Computed values

marcasite-type RuAs2 in Pnnm by DFT-r2SCAN -> energy above the convex hull 0.0 meV/atom, cohesion energy 4.46 eV per atom, ρ 8.24 g/cm3; vs observed: density 8.364 g/cm³ (loellingite, 298 K)
C₂H₈Cl₂MnN₄O₂ in Iba2 by r2SCAN+rVV10 -> energy above the convex hull 25 meV/atom, cohesion energy 4.20 eV per atom, ρ 2.04 g/cm3
GaLaF in R-3m by DFT-r2SCAN -> energy above the convex hull 40 meV/atom, cohesion energy 4.94 eV per atom, ρ 6.13 g/cm3
Bi₂ScCs₃ in Ibam by r2SCAN+rVV10 -> energy above the convex hull 0.0 meV/atom, cohesion energy 2.62 eV per atom, ρ 4.91 g/cm3, SOC-corrected formation energy -0.665 eV per atom
TlErS2 in R-3m by r2SCAN+rVV10 (remark: 4f levels left out) -> energy above the convex hull 0.0 meV/atom, ρ 7.19 g/cm3, SOC-corrected formation energy -1.704 eV per atom; vs observed: density 6.9 g/cm³ (alpha-NaFeO2 type)
GaMgRbF₆ in Imma by DFT-r2SCAN -> energy above the convex hull 0.0 meV/atom, cohesion energy 4.48 eV per atom, ρ 3.71 g/cm3
AmPuRa₂O₆ in Fm-3m by DFT-r2SCAN -> energy above the convex hull 26 meV/atom, cohesion energy 5.68 eV per atom, ρ 9.84 g/cm3, SOC-corrected formation energy -3.183 eV per atom
Cs₃I₂F in Cmcm by r2SCAN+rVV10 -> energy above the convex hull 40 meV/atom, cohesion energy 3.16 eV per atom, ρ 4.19 g/cm3, SOC-corrected formation energy -2.127 eV per atom
Eu3BiHf4O14 in R-3m by DFT-r2SCAN -> energy above the convex hull 13 meV/atom, cohesion energy 6.68 eV per atom, ρ 8.95 g/cm3, SOC-corrected formation energy -3.302 eV per atom
RbYbS₂O₈ in P2/c by DFT-r2SCAN -> energy above the convex hull 0.0 meV/atom, cohesion energy 4.78 eV per atom, ρ 4.40 g/cm3, SOC-corrected formation energy -2.175 eV per atom
PuLiCs₂Br₆ in P-3m1 by r2SCAN+U -> energy above the convex hull 11 meV/atom, ρ 4.56 g/cm3
GaRbS₂ in C2/c by r2SCAN+rVV10 -> energy above the convex hull 0.0 meV/atom, cohesion energy 3.76 eV per atom, ρ 3.51 g/cm3